InGa<sub>2</sub>AlP<sub>3</sub>N in Pm, no. 6 by MACE-MPA-0 (machine-learned potential) -> unit cell volume 154.8 Å³, number of formula units Z 1
scheelite HfGeO<sub>4</sub> by optB86b-vdW -> volume of the unit cell (Z = 4) 249.8 Å³
Mn<sub>5</sub>Fe<sub>3</sub>As<sub>4</sub> in P-42m, no. 111 by DFT (r2SCAN) -> cell volume 178.3 Å³, number of formula units Z 1, volume per atom 14.86 Å³
Pt7I8Br6 in Cmce by DFT (r2SCAN) -> volume of the unit cell (Z = 4) 2891 Å³